| formula | symmetry | theory | result |
|---|---|---|---|
| CuF$_5$Mg$_3$Sb | P2$_1$ | r²SCAN+rVV10 | volume of the unit cell (80 atoms) 1061 Å³; volume per atom 13.26 Å³ |
| Cd4HgS4Te | Imm2 | r²SCAN | volume of the unit cell (20 atoms) 547.4 Å³ |
| Cd2Cu5O7 | R3m | GGA-PBEsol | volume of the unit cell (hexagonal axes) 514.2 Å³; number of atoms in the cell 42; volume per atom 12.24 Å³ |
| rock salt CV | Fm-3m | r²SCAN | volume of the unit cell 71.20 Å³; number of formula units Z 4 |
| In$_9$Ni$_5$Pd | P31m | r²SCAN+rVV10 | volume of the unit cell (Z = 1) 266.6 Å³ |
| RbSe$_2$Tb | R-3m | PBE+D3 | volume of the unit cell (hexagonal axes, 12 atoms) 361.0 Å³ |
| AlGaSe$_2$ | Cm | PET-OMat-S+D3(BJ) (machine-learned potential) | volume of the unit cell 592.1 Å³; number of formula units Z 6 |
| SbScV | Pnma | r²SCAN | volume of the unit cell 233.3 Å³; number of atoms in the cell 12 |
| LiTaO3 | Pm-3m | SCAN+rVV10 | volume of the unit cell 60.17 Å³; number of formula units Z 1 |
| B$_2$GaN$_4$Sc | Cmmm | r²SCAN | volume of the unit cell 135.1 Å³; number of formula units Z 2 |
| BaZn$_3$ | P4/mmm | PET-OMat-S (machine-learned potential) | volume of the unit cell 94.90 Å³; number of formula units Z 1 |
| Mg | Im-3m | vdW-DF2 | volume of the unit cell (2 atoms) 45.29 Å³; volume per atom 22.65 Å³ |
| K$_3$O$_6$Rb$_2$W | C2/m | r²SCAN | volume of the unit cell (Z = 2) 437.3 Å³ |
| HfPtSi | Pnma | GGA-PBE | volume of the unit cell 195.4 Å³; number of formula units Z 4 |
| GaTa$_3$ | P4/mmm | HSE | volume of the unit cell (4 atoms) 68.58 Å³; volume per atom 17.14 Å³ |
| MoPd$_2$ | Cmcm | GGA-PBEsol | volume of the unit cell (12 atoms) 174.6 Å³ |
| RbIO3 | Cmc21 | r²SCAN | volume of the unit cell (Z = 4) 374.4 Å³ |
| PbS2 | I4/mcm | BEEF-vdW | volume of the unit cell (Z = 4) 297.2 Å³ |
| Br$_4$Cs$_3$Li | Pm-3m | LDA | volume of the unit cell 320.7 Å³; number of atoms in the cell 8; volume per atom 40.08 Å³ |
| BO$_6$PdTa | P-1 | r²SCAN | volume of the unit cell 727.2 Å³; number of atoms in the cell 72 |
| Al$_8$AsP$_3$Sb$_4$ | C2 | SevenNet-0 (machine-learned potential) | volume of the unit cell 804.9 Å³; number of atoms in the cell 32 |
| CeN | Fm-3m | optB88-vdW | volume of the unit cell (Z = 4) 129.8 Å³ |
| BrCd$_2$Cl$_3$ | P-6m2 | PBEsol+D3(BJ) | volume of the unit cell (6 atoms) 178.6 Å³; volume per atom 29.77 Å³ |
| Li$_2$MgS$_4$Sn | I-42m | PET-OMAD-S (machine-learned potential) | volume of the unit cell (16 atoms) 347.6 Å³ |
| NScZr | P3m1 | r²SCAN | volume of the unit cell 48.86 Å³; number of formula units Z 1 |
| CdNaSb | P6$_3$/mmc | HSE | volume of the unit cell 172.0 Å³; number of atoms in the cell 6 |
| Ag$_4$OSe | P4mm | GGA-PBEsol | volume of the unit cell (6 atoms) 121.1 Å³ |
| Ni$_4$Si$_4$TiZr | Cmmm | GGA-PBEsol | volume of the unit cell 261.3 Å³; number of formula units Z 2 |
| AlO$_4$P | P2$_1$ | SOGGA | volume of the unit cell (12 atoms) 188.8 Å³ |
| Be4Si3CN8 | C2 | HSE | volume of the unit cell (32 atoms) 247.2 Å³ |
| C$_2$Fe$_2$Mn$_5$Zn | Immm | r²SCAN | volume of the unit cell 241.2 Å³; number of formula units Z 2; volume per atom 12.06 Å³ |
| Au$_3$Bi$_2$Sn | I4/mmm | GGA-PBEsol | volume of the unit cell 290.0 Å³; number of atoms in the cell 12; volume per atom 24.16 Å³ |